Computed values

At the vdW-DF-C09 level, In₂NAs [R3m, no. 160] shows a unit-cell volume (hexagonal axes) of 262.6 Å³, a number of formula units Z of 3 and a volume per atom of 21.88 Å³.

At the r²SCAN level, Ti3Ru [Immm] shows a cell volume V (Z = 2) of 125.7 Å³.

At the r2SCAN+rVV10 level, SrBa₂TeO₆ [R3̄, no. 148] shows a volume of the unit cell (hexagonal axes) of 471.6 Å³ and a number of formula units Z of 3.

At the SevenNet-l3i5 (machine-learned potential) level, Sn₆Cu₅Au [P3̄m1, no. 164] shows a unit cell volume of 240.0 Å³, a number of formula units Z of 1 and a volume per atom of 20.00 Å³.

At the r²SCAN level, anti-CdI2-type Ti2O [P-3m1] shows a cell volume (Z = 1) of 36.51 Å³.

At the r²SCAN level, Ru₄Ca₃Ge₄ [I4̄3m, no. 217] shows a volume of the conventional unit cell (22 atoms) of 431.9 Å³ and a volume per atom of 19.63 Å³.

At the r²SCAN level, CrTiP [P6̄2m, no. 189] shows a cell volume V (9 atoms) of 113.7 Å³ and a volume per atom of 12.63 Å³.

At the r²SCAN level, AuTl₄Te₂I [I4/mcm, no. 140] shows a volume of the conventional unit cell (Z = 4) of 1081 Å³.

At the r²SCAN level, InPtY [P6̄2m, no. 189] shows a unit-cell volume (Z = 3) of 195.1 Å³.

At the r2SCAN+rVV10 level, SrPo₄Te₃ [P3₁21, no. 152] shows a conventional cell volume of 885.4 Å³ and a number of atoms in the cell of 24.

At the PBE level, Nb₂TaN₃ [R32, no. 155] shows a volume of the unit cell (hexagonal axes, 18 atoms) of 196.0 Å³.

According to PBEsol, WTeO₆ [P4mm, no. 99] has a cell volume of 108.3 Å³ and a number of formula units Z of 1.

According to PBE, Al₃Mn₄C₂ [P4/mmm, no. 123] has a cell volume of 184.1 Å³ and a number of formula units Z of 2.

At the PBE level, TiTa2WIr4 [P4/mmm] shows a conventional cell volume (Z = 1) of 124.8 Å³ and a volume per atom of 15.60 Å³.

At the PET-MAD-S 1.6 (machine-learned potential) level, Zn₂Pt [Fm3̄m, no. 225] shows a conventional cell volume of 208.4 Å³, a number of atoms in the cell of 12 and a volume per atom of 17.37 Å³.

According to r²SCAN, CaBaCs₂H₆ [Fm3̄m, no. 225] has a volume of the unit cell (40 atoms) of 922.4 Å³.